Calculations on BaYFeO4 (space group No. 62) with DFT-r2SCAN yield a mean field temperature of 726 K, a Curie Weiss temperature of -770 K and a magnon bandwidth of 80 meV.

Calculations on V12Cr (space group No. 166) with DFT-r2SCAN yield a mean field temperature of 728 K, a Curie Weiss temperature of -822 K and a magnon bandwidth of 490 meV.

As measured, CaFe3Si2O8(OH) (ilvaite) has a Curie-Weiss temperature of -300 K. With r²SCAN+U, we obtain for CaFe3Si2O8(OH) (space group P21/c) a mean field temperature of 318 K, a Curie Weiss temperature of -0.38 K, a magnon bandwidth of 55 meV and a fastest magnon speed of 3.8 km/s.

Calculations on BaMg2MnSe4 (space group No. 63) with DFT-r2SCAN yield a mean field temperature of 254 K, a Curie Weiss temperature of -299 K and a magnon bandwidth of 29 meV.

With DFT-r2SCAN, we obtain for Li14Mn2S9 (space group No. 147) a mean field temperature of 2.8 K, a Curie Weiss temperature of -8.3 K and a magnon bandwidth of 0.48 meV.

Calculations on MgVF4 (space group No. 65) with r²SCAN+U yield a mean field temperature of 117 K, a Curie Weiss temperature of -117 K, a magnon bandwidth of 20 meV, a fastest magnon speed of 9.4 km/s and a slowest magnon speed of 0.23 km/s.

Calculations on A15 trivanadium silicide (space group No. 223) with DFT-r2SCAN yield a mean field temperature of 29 K, a Curie Weiss temperature of 29 K and a magnon bandwidth of 108 meV.

Calculations on RbFeSeS (space group No. 12) with DFT-r2SCAN yield a mean field temperature of 1940 K, a Curie Weiss temperature of -2230 K, a magnon bandwidth of 232 meV and a fastest magnon speed of 96 km/s.

With DFT-r2SCAN, we obtain for Sr3Fe2ScO9 (space group No. 164) a mean field temperature of 373 K, a Curie Weiss temperature of 373 K and a magnon bandwidth of 123 meV.

With DFT-r2SCAN, we obtain for ZrFeGe2 (space group No. 129) a mean field temperature of 1500 K and a Curie Weiss temperature of 1500 K.

Calculations on CaMg14VO16 (space group No. 47) with DFT-r2SCAN yield a mean field temperature of 176 K, a Curie Weiss temperature of -174 K, a magnon bandwidth of 31 meV and a fastest magnon speed of 20 km/s.

With DFT-r2SCAN, we obtain for LaCoGa2 (space group Cmmm) a mean field temperature of 636 K and a Curie Weiss temperature of -365 K.

With DFT-r2SCAN, we obtain for RhPt5 (space group No. 12) a mean field temperature of 511 K, a Curie Weiss temperature of 447 K and a magnon bandwidth of 797 meV.

With DFT-r2SCAN, we obtain for Ta6Cr5Ru (space group No. 71) a mean field temperature of 525 K and a Curie Weiss temperature of 516 K.

Calculations on Ca2MgIr2 (space group No. 15) with DFT-r2SCAN yield a mean field temperature of 119 K, a Curie Weiss temperature of 119 K and a magnon bandwidth of 422 meV.

Calculations on krausite (KFe(SO4)2·H2O) with r²SCAN+U yield a mean field temperature of 30 K and a Curie Weiss temperature of -39 K.

With r²SCAN+U, we obtain for V2Si4O11 (space group No. 2) a mean field temperature of 33 K, a Curie Weiss temperature of 26 K, a magnon bandwidth of 16 meV and a fastest magnon speed of 1.3 km/s.

Calculations on RbVI3 (space group No. 185) with r²SCAN+U+rVV10 yield a mean field temperature of 220 K and a Curie Weiss temperature of -226 K.

Calculations on YMnF5 (space group C2/c) with r²SCAN+U yield a mean field temperature of 23 K, a Curie Weiss temperature of -23 K, a magnon bandwidth of 2.3 meV and a fastest magnon speed of 1.4 km/s.

Calculations on VMoCr2 (space group No. 216) with DFT-r2SCAN yield a mean field temperature of 2360 K and a Curie Weiss temperature of -2690 K.

Calculations on Sc5SnSi2 (space group No. 140) with DFT-r2SCAN yield a mean field temperature of 44 K and a Curie Weiss temperature of 41 K.

Calculations on CaCr4(PO4)4 (space group No. 1) with r²SCAN+U yield a mean field temperature of 73 K, a Curie Weiss temperature of -51 K and a magnon bandwidth of 13 meV.

With r²SCAN+U, we obtain for LaMn3Rh4O12 (space group No. 204) a mean field temperature of 26 K and a Curie Weiss temperature of -50 K.

Calculations on YCoAl2 (space group No. 65) with DFT-r2SCAN (remark: The state that began with all its spins parallel has lost its moments, and lies 66 meV per spin above this order in r2SCAN, which is far less than parallel spins do in the model. So its spins don't follow the model, and none of these values can be relied on) yield a mean field temperature of 818 K, a Curie Weiss temperature of -398 K and a magnon bandwidth of 591 meV.